Computed values

Zn<sub>2</sub>CdMgS<sub>4</sub> (space group Amm2) | DFT-LDA | volume of the conventional unit cell 353.4 Å³ | number of formula units Z 2
CoNi<sub>2</sub>Cs<sub>2</sub>S<sub>4</sub> (space group Fmmm) | N12 | volume of the conventional unit cell 880.0 Å³ | number of formula units Z 4
NbRbO<sub>2</sub>F<sub>2</sub> (space group Ama2) | r²SCAN | volume of the conventional unit cell (24 atoms) 411.8 Å³ | volume per atom 17.16 Å³
TaMoIr2 (space group P4/mmm) | r²SCAN | volume of the conventional unit cell 61.08 Å³ | number of formula units Z 1 | volume per atom 15.27 Å³
W<sub>6</sub>Nb<sub>4</sub>MoTa (space group I4/mmm) | HISS+SOC | volume of the conventional unit cell (Z = 2) 394.7 Å³
TiYO<sub>3</sub> (space group Pm-3m) | GGA-PBE | volume of the conventional unit cell (Z = 1) 58.69 Å³
Y<sub>5</sub>P (space group R-3m) | r2SCAN+D3(BJ)-ATM | volume of the conventional unit cell (hexagonal axes, 18 atoms) 553.4 Å³ | volume per atom 30.75 Å³
PtTi<sub>3</sub>O (space group I4/mcm) | r²SCAN | volume of the conventional unit cell 271.6 Å³ | number of formula units Z 4 | volume per atom 13.58 Å³